r²SCAN predicts that Ba3Cu3Si2 (space group R-3m) has a volume-normalized absorption cross section of a small nanosphere in water (400–700 nm) of 19 μm²/μm³ and a volume-normalized absorption cross section of a small nanosphere in water (700–1350 nm) of 7.3 μm²/μm³.
r²SCAN with HSE06 band edges gives interstitial Ag in LaAg3P2S8 (space group C2/c) (in the growth that favours it most) a formation energy (EF = Eg/2) of 0.83 eV.
r²SCAN+rVV10 predicts that MgCu2-type ScNi2(110) on a monoclinic La2SiO5(100) substrate (remark: this method failed a lab check: work of separation) has a separation work of 1.59 J m⁻².
r²SCAN+U predicts that Fe2(SeO3)3 (space group P63/m) has an average net Bader charge per Fe atom of 2.00 e, an average net Bader charge per Se atom of 2.13 e and an average net Bader charge per O atom of -1.15 e.
r²SCAN predicts that Zr6C5 (space group C2/m) has a density of electronic states g(E) within roughly 0.4 eV on either side of the Fermi level of 0.250 states/eV per atom.
r²SCAN gives SrY2Pt9 intermetallic (space group R-3m) an imaginary part of the interband dielectric function at 3 eV of 13 and an imaginary part of the interband dielectric function at 5 eV of 5.6.
HSE gives SrLaAgSe3 (space group Cmcm) a calculated lowest direct bandgap of 2.56 eV and a bandgap calculated with spin–orbit coupling (SOC) of 2.22 eV.
r²SCAN gives lanthanum nickel nitride (LaNiN2) (space group P4/mmm) a density of electronic states g(E) within roughly 0.4 eV on either side of the Fermi level of 0.855 states/eV per atom and a highest zone-center phonon frequency of the computed cell of 679.6 cm⁻¹.
PBEsol+DMFT gives cubic Laves phase Cr2Nb (+2% uniaxial strain along [110]) a largest long-lived d-shell local moment in the paramagnetic state of 0.280 μ_B, a max. instantaneous d moment of 2.014 μ_B and a ratio of the quasiparticle effective mass to the band mass of 1.262.
r²SCAN with HSE06 band edges gives Mg_Y in YBO2Se (space group Cmc21) (remark: further charges may be stable) an acceptor ionization energy (0/-) of 0.91 eV and a (0/-) thermodynamic transition level below the conduction band edge of 2.37 eV.
PBEsol+D3(BJ) gives neutral V_Al (site 2 of 3) in Al5P2Sb3 (space group I-4m2) (50-atom cell) (remark: doubtful: the moment doesn't fit the electron count, so bands are partly filled on this k-mesh) a total spin magnetic moment of the cell of 0.742 μ_B and a highest spin magnetic moment among all atomic sites of 0.095 μ_B.
r²SCAN with HSE06 band edges gives interstitial H in BiCoSe (space group P213) (in the growth that favours it most) an energy of formation for net charge +1 with the electron chemical potential at the VBM of 0.65 eV and an energy of formation for net charge 0 with the electron chemical potential at the VBM of 1.44 eV.
r²SCAN+rVV10 predicts that HgGa2I2 (space group R-3m) has a distance between the nearest mercury and gallium atoms of 2.95 Å and a distance between the nearest gallium and iodine atoms of 3.01 Å.
r²SCAN+rVV10 shifted to the HSE06 gap gives Cs3SmEr2Se6 (space group C2/m) a RI (long-wavelength limit) of 2.29, a high-frequency dielectric constant of 5.22, a n(589 nm) of 2.43, a long-wavelength birefringence of 0.071, a birefringence at 589 nm of 0.100 and a reciprocal dispersive power of 11.
r²SCAN predicts that Pd8Zn2P (space group P4/mmm) has a bare intraband plasma frequency ħω_p of 4.45 eV, a lowest bare plasma energy over all polarisations of 4.27 eV, a negative of the ratio of the real to the imaginary part of the permittivity at 633 nm of 0.32, a solar absorptivity of the opaque material of 37 %, a light transmittance τv of a 10 nm layer of 22 % and a hyperbolic spectral bandwidth Δ(ħω) of 0.00 eV.
r²SCAN + spin-orbit coupling gives V4Rh4Pd5 intermetallic (space group I4/m) an orbital contribution to the V magnetic moment with spins oriented along the c axis of -0.003 μ_B and an orbital moment per V atom (M ∥ a) of -0.003 μ_B.
r²SCAN gives Sc5CSe4 (space group I4/mmm) a volume-normalized absorption cross section of a small nanosphere in water (400–700 nm) of 12 μm²/μm³ and a volume-normalized absorption cross section of a small nanosphere in water (700–1350 nm) of 18 μm²/μm³.
r²SCAN+rVV10 gives cadmium telluromolybdate (space group P-421m) an average on-site force constant of Cd of 148 N/m, an average on-site force constant of Mo of 879 N/m, an average on-site force constant of Te of 392 N/m and an average on-site force constant of O of 234 N/m.
HSE06 + spin-orbit coupling predicts that mobile electrons in magnesium zinc tungsten nitride (MgZn2WN4) (space group I-42m) has a largest ratio of power factor to scattering time at 300 K with a thermopower of at least 100 μV/K in magnitude of 4.0 ×10¹⁰ W/(m K² s) and a largest ratio of power factor to scattering time at 600 K with a thermopower of at least 100 μV/K in magnitude of 17 ×10¹⁰ W/(m K² s).
r²SCAN+U predicts that MoMnLaCaO6 (space group Pc) has a square root of the per-axis mean-square displacement (MSD) of Ca at 298 K of 0.091 Å, a square root of the per-axis mean-square displacement (MSD) of La at 298 K of 0.081 Å, a square root of the per-axis mean-square displacement (MSD) of Mn at 298 K of 0.075 Å, a square root of the per-axis mean-square displacement (MSD) of Mo at 298 K of 0.063 Å and a square root of the per-axis mean-square displacement (MSD) of O at 298 K of 0.091 Å.
r²SCAN predicts that lanthanum chromium nitride (La3Cr2N6) (space group I4/mmm) has an EFG Vzz (Cr) of 2.20 ×10²¹ V/m², an electric field gradient asymmetry η at the chromium nucleus of 0.00, a magnitude of the Cr quadrupole coupling constant of 8.00 MHz and a highest zero-field quadrupole resonance frequency of the Cr nuclei of 4.00 MHz.
r²SCAN gives hafnium zirconium nickel silicide (HfZr2Ni4Si4) (space group Immm) a reflectivity for light of wavelength 450 nm of 47 %, a reflectivity for light of wavelength 550 nm of 48 %, a reflectivity for light of wavelength 633 nm of 51 % and a reflectivity for light of wavelength 650 nm of 52 %.
r²SCAN gives ScPd2Au intermetallic (space group Pmmn) a distance between the nearest palladium and gold atoms of 2.81 Å and a distance between the nearest scandium and palladium atoms of 2.83 Å.
r²SCAN predicts that Sc4Rh2PdSn (space group R-3m) has a density of states at the Fermi energy including spin-orbit interaction of 0.49 per eV per atom.
r²SCAN predicts that ZnSb2O4 (space group P42/mbc) has a high-frequency dielectric constant of 4.50, a lowest optical phonon frequency at Γ of 52 cm⁻¹, a max. Gamma-point phonon frequency (incl. LO/TO splitting) of 740 cm⁻¹ and a mean infrared-active phonon frequency of 144 cm⁻¹.
r²SCAN+rVV10 predicts that C12H9ClN2O4 (space group P-1) has a number of electrons in occupied 2p states per N atom of 3.5, a centroid of the occupied N 2p PDOS (E_VBM = 0) of -5.13 eV, a number of electrons in occupied 3p states per Cl atom of 1.4 and a centroid of the occupied Cl 3p PDOS (E_VBM = 0) of -7.56 eV.
r²SCAN gives sodium barium iridium hydride (NaBaIrH6) (space group F-43m) a largest linear electro-optic coefficient of 4.07 pm/V, a maximum electro-optic figure of merit n³r of 26.3 pm/V, a maximum n³r/ε with ε along the applied field of 2.84 pm/V and a refraction index of 1.864.
SCAN+rVV10 gives tantalum tin selenide (TaSnSe2) (space group P-6m2) a density of electronic states g(E) within roughly 0.2 eV on either side of the Fermi level of 0.349 states/eV per atom and an average Fermi velocity of 5.586 10⁵ m/s.
r²SCAN gives WPr3O6Cl3 (space group P63/m) (at 600 K) a lattice thermal conductivity κL of 1.8 W m⁻¹ K⁻¹, a lattice thermal conductivity κl in the absence of isotopic disorder of 1.8 W m⁻¹ K⁻¹, a phonon thermal conductivity κph in grains of size 100 nm of 1.6 W m⁻¹ K⁻¹, a thermal diffusivity due to phonons of 0.73 mm²/s, a ρc_v of 2.48 MJ/(m³ K) and a heat-capacity-weighted anharmonic phonon linewidth as a percentage of frequency of 4.5.
r²SCAN gives La3Ag4Sn2 intermetallic (space group C2/m) a C44 of 34.7 GPa, a C55 of 27.1 GPa, a C66 of 30.0 GPa, a C15 of -15.3 GPa, a C25 of -9.8 GPa and a C35 of -17.6 GPa.
r²SCAN predicts that copper indium oxide (Cu6InO8) (space group Fm-3m) has a G of 42 GPa and a Young modulus of 115 GPa.
r²SCAN + spin-orbit coupling predicts that Ca(OH)Cl (space group P63mc) has a valence-band spin-splitting energy of 0.00 meV and a conduction-electron spin splitting of 0.00 meV.